Computed values

Formula & Symmetry & Theory & Remark & Result \\
\hline
B$_2$NSb & P$\bar{6}$m2 & optB88-vdW & - & volume of the conventional unit cell 63.74 Å³; number of atoms in the cell 4; volume per atom 15.93 Å³ \\
Hf$_{11}$Ge$_5$O$_{32}$ & P$\bar{4}$ & HSE06 hybrid DFT & - & volume of the conventional unit cell (Z = 1) 514.1 Å³ \\
FeSbAs & Pmn21 & PET-OMAD-S (machine-learned potential) & - & volume of the conventional unit cell (6 atoms) 102.2 Å³; volume per atom 17.03 Å³ \\
ordered Sr$_2$Si$_{0.5}$Ge$_{0.5}$O$_4$ & F222 & DFT (PBEsol) & - & volume of the conventional unit cell 861.8 Å³; number of atoms in the cell 56 \\
ZrMnSn & Pnma & r2SCAN meta-GGA & - & volume of the conventional unit cell 241.7 Å³; number of atoms in the cell 12 \\
TiIr$_3$ & P6$_3$/mmc & r2SCAN+SOC & - & volume of the conventional unit cell 114.6 Å³; number of atoms in the cell 8; volume per atom 14.32 Å³ \\
SiBr2Cl & C2/m & r2SCAN+D3(BJ) & - & volume of the conventional unit cell (16 atoms) 515.3 Å³ \\
Sr3As2 & Fdd2 & r2SCAN meta-GGA & - & volume of the conventional unit cell 1478 Å³; number of formula units Z 8 \\
Mg & R$\bar{3}$m & DFT (PBE) & - & volume of the conventional unit cell (hexagonal axes) 206.3 Å³; number of atoms in the cell 9 \\
PbVCSn & Pmm2 & revPBE & - & volume of the conventional unit cell 96.30 Å³; number of atoms in the cell 4 \\
Al$_2$CO & P$\bar{4}$m2 & MACE-MPA-0 (machine-learned potential) & - & volume of the conventional unit cell (4 atoms) 45.12 Å³ \\
LiAgF2 & R-3m & r2SCAN meta-GGA & - & volume of the conventional unit cell (hexagonal axes) 141.2 Å³; number of atoms in the cell 12 \\
Au4Ga3Pb3 & P3m1 & r2SCAN meta-GGA & - & volume of the conventional unit cell 231.8 Å³; number of formula units Z 1; volume per atom 23.18 Å³ \\
LaAgOS & P4bm & r2SCAN meta-GGA & - & volume of the conventional unit cell 304.2 Å³; number of formula units Z 4 \\
TiIrCu4 & F-43m & r2SCAN-L & - & volume of the conventional unit cell 304.4 Å³; number of atoms in the cell 24 \\
ordered Sc$_{0.75}$In$_{0.125}$Ga$_{0.125}$N & R3m & r2SCAN meta-GGA & - & volume of the conventional unit cell (hexagonal axes) 541.5 Å³; number of atoms in the cell 48 \\
scheelite-type CaWO$_4$ & - & BLYP & - & volume of the conventional unit cell (24 atoms) 335.8 Å³ \\
SnPtTe4 & Imma & r2SCAN meta-GGA & - & volume of the conventional unit cell 765.3 Å³; number of atoms in the cell 24; volume per atom 31.89 Å³ \\
Sr$_4$HfTi$_3$O$_{11}$ & Pm & SevenNet-0 (machine-learned potential) & - & volume of the conventional unit cell 256.2 Å³; number of formula units Z 1; volume per atom 13.48 Å³ \\
SnZnS$_2$ & P6$_3$mc & SCAN+rVV10 & - & volume of the conventional unit cell 184.9 Å³; number of atoms in the cell 8 \\
Ni$_5$PtCu$_{10}$ & Cmmm & DFT (PBEsol) & - & volume of the conventional unit cell 360.8 Å³; number of atoms in the cell 32 \\
ordered AlTe$_{0.5}$Se$_{0.5}$ & P6$_3$mc & rev-vdW-DF2 & - & volume of the conventional unit cell (8 atoms) 226.6 Å³; volume per atom 28.33 Å³ \\
C$_{26}$H$_8$Cl$_2$F$_{14}$N$_2$O$_4$ & P$\bar{1}$ & rVV10 & - & volume of the conventional unit cell (56 atoms) 620.7 Å³ \\
ordered NaZnSb$_{0.5}$As$_{0.5}$ & P$\bar{4}$m2 & HSE06 hybrid DFT & - & volume of the conventional unit cell 136.7 Å³; number of atoms in the cell 6 \\
Ce$_2$O$_3$ & P$\bar{3}$m1 & SevenNet-l3i5 (machine-learned potential) & - & volume of the conventional unit cell 77.15 Å³; number of atoms in the cell 5; volume per atom 15.43 Å³ \\
BaSr$_2$CaSnSeS$_4$ & P1 & r2SCAN+rVV10 & - & volume of the conventional unit cell 278.6 Å³; number of atoms in the cell 10 \\
SnZnSe$_2$ & R$\bar{3}$m & rev-vdW-DF2 & - & volume of the conventional unit cell (hexagonal axes, 24 atoms) 658.9 Å³ \\
LiFePO4 & Pnma & HSEsol & - & volume of the conventional unit cell (Z = 4) 282.5 Å³ \\
HfIn & P4/nmm & HSE06 hybrid DFT & - & volume of the conventional unit cell 92.22 Å³; number of atoms in the cell 4; volume per atom 23.05 Å³ \\
Pb2FeSbO6 & Amm2 & r2SCAN+U & - & volume of the conventional unit cell 521.6 Å³; number of atoms in the cell 40; volume per atom 13.04 Å³ \\
MnCoV$_4$O$_8$ & I$\bar{4}$ & PBE+U & - & volume of the conventional unit cell (Z = 2) 320.0 Å³ \\
CaMn$_2$Pb$_2$ & I4/mmm & DFT (PBE) & not the ground state & volume of the conventional unit cell (Z = 2) 255.1 Å³; volume per atom 25.51 Å³ \\